DFT (r2SCAN) gives GaZnBa in P-6m2 (remark: the magnetic order is undecided) a total magnetic moment of 0.22 μB per formula unit.

DFT (r2SCAN) predicts that LaB2N3 in Cm has a total magnetic moment of 0.00 μB per formula unit.

DFT (r2SCAN) predicts that Ta5Hf7N18 in P3 (remark: the magnetic order is undecided) has a total magnetic moment of 1.00 μB per formula unit.

DFT (r2SCAN) gives B2Te2O7 in C2 a total magnetic moment of 0.00 μB per formula unit.

DFT (r2SCAN) predicts that CaCdZn in P63/mmc has a total magnetic moment of 0.00 μB per formula unit.

DFT (r2SCAN) predicts that Zn2Si5O12 in P21 has a total magnetic moment of 0.00 μB per formula unit.

DFT (r2SCAN) gives Sc3ZrB8 in P6/mmm a total magnetic moment of 0.00 μB per formula unit.

r²SCAN0 gives gadolinium orthoaluminate perovskite in Pnma (remark: in its own antiferromagnetic order) a total magnetic moment of 0.00 μB per formula unit.

r²SCAN+U gives MnO in Amm2 a total magnetic moment of 0.00 μB per formula unit.

optB86b-vdW gives Mg3Mn2HgS6 in P3m1 (remark: not the ground state) a total magnetic moment of 10.00 μB per formula unit.

DFT (r2SCAN) predicts that Ir3FeMn4 in P4/mmm (remark: the magnetic order is undecided) has a total magnetic moment of 2.65 μB per formula unit.

DFT (r2SCAN) gives LiMgN (lithium magnesium nitride) in Pnma a total magnetic moment of 0.00 μB per formula unit.

r²SCAN+rVV10 predicts that EuAtBr in Pnma has a total magnetic moment of 7.00 μB per formula unit.

DFT (r2SCAN) predicts that V2Sr3Se7 in I4/mmm (remark: another spin order may be lower) has a total magnetic moment of 2.33 μB per formula unit.

r²SCAN+rVV10 gives Ca2Au10Bi3 in R3m a total magnetic moment of 0.00 μB per formula unit.

DFT (r2SCAN) gives OsMgYb2O6 in R-3 a total magnetic moment of 0.00 μB per formula unit.

DFT (r2SCAN) gives Ta2O7C in P2/m a total magnetic moment of 0.00 μB per formula unit.

DFT (r2SCAN) gives Ca2Nb2O7 in C2/m a total magnetic moment of 0.00 μB per formula unit.

GAM predicts that BaLaNiPO6 in Cm (remark: another spin order may be lower) has a total magnetic moment of 2.0 μB per formula unit.

r²SCAN+rVV10 gives NiS in P4/nmm a total magnetic moment of 0.00 μB per formula unit.

PBE+U predicts that VAg2O2F in P-1 has a total magnetic moment of 0.00 μB per formula unit.

r²SCAN+rVV10 predicts that VMg3S4 in P4/mmm has a total magnetic moment of 0.00 μB per formula unit.

DFT (r2SCAN) predicts that AmZnCsS3 in Cmcm (remark: the magnetic order is undecided) has a total magnetic moment of 6.0 μB per formula unit.

DFT-PBE predicts that Re2GaCsO6 in P4/mmm (remark: doubtful) has a total magnetic moment of 0.00 μB per formula unit.

DFT-PBEsol predicts that Nb36CrSi23 in Pmm2 has a total magnetic moment of 0.00 μB per formula unit.

DFT (r2SCAN) gives TiNiRhAl in F-43m a total magnetic moment of 0.00 μB per formula unit.

r²SCAN+rVV10 predicts that CsNa5As2 in Immm has a total magnetic moment of 0.00 μB per formula unit.

r²SCAN+rVV10 predicts that TlPt2Se3 in P-3m1 has a total magnetic moment of 0.00 μB per formula unit.

r²SCAN+U+rVV10 predicts that TiCsGeI6 in C2 has a total magnetic moment of 1.00 μB per formula unit.

r²SCAN+rVV10 predicts that Zn2Ge2AsP3 in C2 has a total magnetic moment of 0.00 μB per formula unit.

hybrid DFT (HSE06) predicts that half-Heusler RhHfSb has a total magnetic moment of 0.00 μB per formula unit.

r²SCAN+rVV10 gives TaHfTe4 in C2/m a total magnetic moment of 0.00 μB per formula unit.